Ti4Nb3Pt5B15 in P3m1 was studied in r2SCAN, where its volume of the unit cell equals 276.5 Å³, its number of atoms in the cell equals 27 and its volume per atom equals 10.24 Å³.
Al2CoCu in Fm-3m was studied in r2SCAN, where its volume of the unit cell equals 192.9 Å³ and its number of atoms in the cell equals 16.